{"compound": "BaMgIn3", "space_group": "I-4m2", "method": "PBEsol", "volume of the conventional unit cell [Å³]": 285.4, "number of formula units Z": 2}
{"compound": "CdSc2O4", "space_group": "Fd-3m", "method": "PBEsol", "volume of the conventional unit cell (56 atoms) [Å³]": 718.3, "volume per atom [Å³]": 12.83}
{"compound": "CH3N3O2Se", "space_group": "P-1", "method": "PET-OMat-S+D3(BJ) (machine-learned potential)", "volume of the conventional unit cell [Å³]": 242.2, "number of formula units Z": 2}
{"compound": "NbO2 (niobium(IV) oxide)", "space_group": "I41/a", "method": "PET-MAD-S 1.6+D3(BJ) (machine-learned potential)", "volume of the conventional unit cell [Å³]": 557.6, "number of atoms in the cell": 48}
{"compound": "Th4GeAs3", "space_group": "Pm-3m", "method": "r2SCAN", "volume of the conventional unit cell [Å³]": 219.6, "number of formula units Z": 1}
{"compound": "SnPtS4", "space_group": "P-3m1", "method": "r²SCAN+rVV10", "volume of the conventional unit cell (Z = 1) [Å³]": 125.7, "volume per atom [Å³]": 20.96}
{"compound": "Mn6P2Se3", "space_group": "R3m", "method": "r²SCAN+rVV10", "volume of the conventional unit cell (hexagonal axes, 33 atoms) [Å³]": 655.4}
{"compound": "CaGa2Se2Te2", "space_group": "Cccm", "method": "HSE06", "volume of the conventional unit cell (28 atoms) [Å³]": 807.2, "volume per atom [Å³]": 28.83}
{"compound": "Ta3N", "space_group": "C2/m", "method": "r2SCAN", "volume of the conventional unit cell (8 atoms) [Å³]": 118.2}
{"compound": "chalcopyrite zinc germanium diphosphide", "method": "r²SCAN+rVV10", "volume of the conventional unit cell [Å³]": 315.5, "number of formula units Z": 4}
{"compound": "In3Ga2N2As3", "space_group": "Cm", "method": "PBE", "volume of the conventional unit cell [Å³]": 420.5, "number of formula units Z": 2}
{"compound": "Ca2Hf5O12", "space_group": "P-1", "method": "r2SCAN", "volume of the conventional unit cell (Z = 1) [Å³]": 236.9}